Be2SiO4 (R-3): calculated and measured properties

Heat capacity at 300 K. Calculations give 94.5 J/(K mol Be2SiO4) with a learned potential, quasi-harmonic to first order, at constant pressure, on a structure that the potential relaxed and DFT didn't. In the lab it is 95.2 J/(mol K) (heat capacity, phenacite).

Thermal expansion at 300 K. Calculations give 2.8 10⁻⁶/K with a learned potential, quasi-harmonic to first order, on a structure that the potential relaxed and DFT didn't. Measurements give 6.4 10⁻⁶/K (phenacite), 6.39 10⁻⁶/K (phenacite) and 6.36 10⁻⁶/K (phenacite, 298 to 1273 K).

Grüneisen parameter at 300 K. Calculations give 0.62 with a learned potential, quasi-harmonic to first order, on a structure that the potential relaxed and DFT didn't. In the lab it is 1.02 (phenacite, high-temperature limit, thermal expansion).